Computed values

## Fe3Ir8(100) surface in C2/m, 8.1 Å thin film
HSE06 results
computed band gap: 0.00 eV

## Mg2Zn5S7 in R3m
SOGGA results
computed band gap: 2.24 eV